Simulation summary

When LaInAs2O8 (I-4, tetragonal) (T/K = 600) is calculated with r2SCAN, the frequency below which phonons contribute 50% of κ_L is 78 cm^-1 and the frequency below which phonons contribute 90% of κ_L is 419 cm^-1.
When C20H15NO (P-1, triclinic) is calculated with r2SCAN+rVV10, the electron occupation of the 2p subshell per carbon atom is 2.8, the DOS-weighted average of E − E_VBM over occupied C 2p states is -5.24 eV, the electron occupation of the 1s subshell per hydrogen atom is 0.7, the DOS-weighted average of E − E_VBM over occupied H 1s states is -6.23 eV, the electron occupation of the 2p subshell per oxygen atom is 4.6 and the DOS-weighted average of E − E_VBM over occupied O 2p states is -3.57 eV.